Simulation summary

At the r2SCAN+D3(BJ)-ATM+SOC level, Hf$_3$NbCN$_3$ (P4/mmm) shows a cell volume of 91.99 Å³ and a number of formula units Z of 1.